Simulation summary

## SrCaZnSbAs [Cmc2₁]
r²SCAN and r²SCAN+rVV10 results
static relative permittivity: 16

## NbRh₅ [Cmmm]
DFT-r2SCAN results
shortest Nb–Rh bond length: 2.68 Å
closest Rh–Rh contact distance: 2.69 Å

## MgNb3Ir4 [P4/mmm], 193Ir Mössbauer spectrum
DFT-r2SCAN results
site-averaged isomer shift δ_IS (rel. to Ir metal): 0.98 mm/s

## Sc4C [P-3m1]
DFT-r2SCAN results
electric field gradient V_zz at C: 0.52 ×10²¹ V/m²
EFG asymmetry (C): 0.00

## TaMo₃ (114) surface [Imma]
DFT-r2SCAN results
surface energy γ: 3.0 J/m^2

## MgFeTeO₆ [P312]
r²SCAN+U results
bulk modulus: 123 GPa

## Sr₆UO₈ [Fm3̄m]
r²SCAN+U results
effective mass of electrons: 0.75 mₑ

## Sr₂ZnNAs (100) surface [P2₁/m], 13.0-Å-thick slab
HSE12s results
valence band maximum below the vacuum level: 2.5 eV